ordered Ba₀.₅Sr₀.₅SnSe₂ (P2/m, #10) by r2SCAN+rVV10 => C11 79.7 GPa, C12 25.1 GPa, C13 38.9 GPa, C22 79.0 GPa, C23 38.7 GPa, C33 73.2 GPa
BaO2 (Pnma) by DFT-r2SCAN => E_form -2.06 eV/atom [observed: BaO2 (I4/mmm): formation enthalpy -634 kJ/mol (298 K)]